DFT results

With r²SCAN, we obtain for Mg<sub>7</sub>Ag<sub>2</sub>Zn<sub>2</sub> [Imm2] a real part of the dielectric constant at a wavelength of 633 nm of -28 and an imaginary relative permittivity (2nk) at 633 nm of 16.

Calculations on Rh<sub>2</sub>Pt<sub>4</sub>Sb [C2/m] with r²SCAN yield a real part of the dielectric constant at a wavelength of 633 nm of -14 and an imaginary relative permittivity (2nk) at 633 nm of 29.

With r²SCAN, we obtain for YRhGe<sub>3</sub> [Pmn2<sub>1</sub>] a real part of the dielectric constant at a wavelength of 633 nm of 2.4 and an imaginary relative permittivity (2nk) at 633 nm of 23.

With r²SCAN, we obtain for Ti<sub>6</sub>FeCo [I4/mmm] a real part of the dielectric constant at a wavelength of 633 nm of 2.0 and an imaginary relative permittivity (2nk) at 633 nm of 23.